Compound  Space group  Functional  Remark  Result
monoclinic MnPd2  C2/m, #12  WC  not the ground state  magnetic moment per formula unit 4.54 μB
tetragonal MnPdPt2  P4mm, #99  GGA-PBEsol  another spin order may be lower  M_tot per f.u. 4.10 μB
C15 YCo2  -  r²SCAN  -  magnetic moment 2.00 μB/formula unit
tetragonal Mo4MnSi3  I4/mcm, #140  GGA-PBE  other calculations of this phase find no net moment  total spin moment 2.13 μB/formula unit
MgPdAu4  C2/m  r²SCAN  -  total spin moment 0.00 μB per formula unit
V2GeO4F2  Pnma  vdW-DF-C09  other calculations of this phase find no net moment  M_tot per f.u. 4.00 μB
tetragonal Nb2Si3Te  P4mm, #99  r²SCAN  -  net magnetic moment 0.00 μB per formula unit
pyrochlore Lu2V2O7  Fd-3m, #227  r2SCAN+U  -  total magnetic moment 2.00 μB/formula unit
monoclinic Fe3CuSb4Te4  Pm, #6  GGA-PBEsol  not the ground state  net moment per formula unit 6.99 μB
α-Ag3VO4  -  r2SCAN+rVV10  -  magnetic moment 0.00 μB/formula unit
trigonal Sc9Sn2N8  P-3m1, #164  r2SCAN+rVV10  -  total magnetic moment per formula unit 0.00 μB
orthorhombic Rb2ZrTe3  Cmcm, #63  GGA-PBE  -  total magnetic moment 0.00 μB per formula unit
tetragonal LiTcAs  P4/nmm, #129  r²SCAN  the magnetic order is undecided  magnetic moment 0.00 μB/formula unit
trigonal Co3Pd2Pt3  P3m1, #156  DFT-LDA  another spin order may be lower  magnetic moment 7.27 μB per formula unit
NiPd3  Pnnm  r²SCAN  -  net magnetic moment 2.02 μB per formula unit
orthorhombic FePd4Pt3  Pmmn, #59  r²SCAN  -  total spin moment per formula unit 5.64 μB